| Compound | Symmetry | Method | Result |
|---|---|---|---|
| strontium indium iodide (SrIn2I4) | C2/m, No. 12 | rev-vdW-DF2 | volume of the conventional unit cell (14 atoms) 589.7 Å³; volume per atom 42.12 Å³ |
| strontium nickel copper silicide (SrNiCuSi) | P-6m2, No. 187 | PET-OMat-S (machine-learned potential) | volume of the conventional unit cell 153.2 Å³; number of atoms in the cell 8 |